Computed values

With vdW-DF3-opt2, we obtain for monoclinic ZnSiTe3 in #12 a density of 4.97 g/cm³ and an energy above competing phases of 65 meV/atom. Calculations on hexagonal Ru3B5 (ruthenium boride) in #187 with r2SCAN meta-GGA yield a volume of 9.2 Å³/atom. With r2SCAN meta-GGA, we obtain for tetragonal intermetallic TiAgAl in #107 a resistivity times mean free path, ρλ (mean over directions) of 15.99 10⁻¹⁶ Ω m², a resistivity times mean free path, ρλ (in the basal plane) of 14.51 10⁻¹⁶ Ω m², a resistivity times mean free path, ρλ (along c) of 20.09 10⁻¹⁶ Ω m², a Poisson's ratio (Hill average) of 0.275, a longitudinal speed of sound in a polycrystal of 5.712 km/s and a transverse speed of sound in a polycrystal of 3.185 km/s. With r2SCAN meta-GGA, we obtain for tetragonal intermetallic Y2MgPd2 in #127 a density of 6.19 g/cm³, an energy above competing phases of 2 meV/atom, a cohesive energy of 4.41 eV/atom and a states at Fermi level of 0.70 per eV per atom. With VASP (HSE06 on PBE+U geometries), we obtain for calcium in Ga18In18N36 of thickness 5 nm a level above the valence edge of 0.5262 eV, a barrier to electron capture of 0.221 eV and a log10 of the SRH lifetime of -6.94 s. Calculations on orthorhombic Lu2YS4 (lutetium yttrium sulfide) in #65 with DFT (PBEsol) yield a formation energy of -2.08 eV/atom. Calculations on hexagonal LiBeP (lithium beryllium phosphide) in #187 with HSE06 hybrid DFT yield a density of 1.75 g/cm³. In the lab, LiBeP (anti-PbFCl type, P4/nmm) shows a density of 1.98 g/cm³. Calculations on monoclinic AgPb2InS4 (silver lead indium sulfide) in #12 with r2SCAN+rVV10 yield a density of 6.94 g/cm³, an energy above competing phases of 31 meV/atom and a cohesive energy of 3.62 eV/atom. With PBE0, we obtain for trigonal NaCaLuF6 (sodium calcium lutetium fluoride) in #143 a calculated band gap of 10.43 eV. With r2SCAN meta-GGA, we obtain for tetragonal La4O5Br2 in #115 a volume of 20.8 Å³/atom. With r2SCAN meta-GGA, we obtain for Nb2SiAs in P63/mmc a magnetic moment of 0.00 μB/atom. With HSE06@PBE, we obtain for HgF2 in Fm-3m (-1.6% uniaxial strain along [111]) a calculated smallest direct gap of 2.897 eV.